{"compound": "orthorhombic ordered LaIn1.5Ga0.5", "space_group": "Fmmm", "method": "DFT (r2SCAN)", "interband part of Im ε(ω) at a photon energy of 3 eV": 15, "interband part of Im ε(ω) at a photon energy of 5 eV": 8.6}
{"compound": "rhombohedral B2CaO6Si", "space_group": "R-3", "system": "interstitial oxygen, in the growth that favours it most", "method": "r2SCAN with HSE06 band edges", "formation energy (charge +2, Fermi level at VBM) [eV]": 1.82, "formation energy (charge +1, Fermi level at VBM) [eV]": 2.42, "formation energy (charge 0, Fermi level at VBM) [eV]": 3.25, "formation energy (charge -1, Fermi level at VBM) [eV]": 6.70, "formation energy (charge -2, Fermi level at VBM) [eV]": 10.67}
{"compound": "(0001)-oriented trigonal Mn2S6Ti surface", "space_group": "P-3m1", "system": "outermost layer S, subsurface Ti, from the bulk band edges", "method": "r2SCAN+rVV10", "surface ionization potential (IP) [eV]": 6.01}
{"compound": "VRuIrPt", "space_group": "Pmmm", "method": "DFT (r2SCAN)", "calculated band gap [eV]": 0.00}
{"compound": "rhombohedral In3O6Sc", "space_group": "R3", "system": "on the lattice of YIn3O6", "method": "DFT (PBEsol)", "total (electronic + ionic) dielectric constant": 17.5}
{"compound": "monoclinic Ni2Sc2Zn3", "space_group": "C2/m", "method": "DFT (r2SCAN)", "magnitude of e²qQ/h at the Ni site [MHz]": 18.9, "highest Ni NQR frequency [MHz]": 9.56}
{"compound": "monoclinic Ag3Cl2Po2", "space_group": "C2/m", "method": "r2SCAN+rVV10", "avg. Im ε_inter for λ from 800 to 2500 nm": 7.7}
{"compound": "monoclinic Ag3AlP2", "space_group": "Pm", "method": "r2SCAN+rVV10", "ΔH_f [eV per atom]": -0.18}
{"compound": "monoclinic C13H17ClN4O4", "space_group": "P21", "method": "r2SCAN+rVV10", "energy separation ΔE to the next valence band [eV]": 0.00}
{"compound": "orthorhombic Ca2MgN4Re", "space_group": "Pmn21", "method": "DFT (r2SCAN)", "splitting between the top valence band and the next same-spin band [eV]": 0.00}
{"compound": "CdIn2O4", "space_group": "R3m", "method": "DFT (PBEsol)", "calculated smallest direct gap [eV]": 0.331}
{"compound": "monoclinic BiCdClO2", "space_group": "P21/m", "system": "holes", "method": "HSE06 + spin-orbit coupling", "Seebeck coefficient S at T = 900 K and doping concentration 1e+18 cm⁻³ [μV K⁻¹]": 780, "Seebeck coefficient S at T = 900 K and doping concentration 1e+19 cm⁻³ [μV K⁻¹]": 582, "Seebeck coefficient S at T = 900 K and doping concentration 1e+20 cm⁻³ [μV K⁻¹]": 384, "Seebeck coefficient S at T = 900 K and doping concentration 1e+21 cm⁻³ [μV K⁻¹]": 194}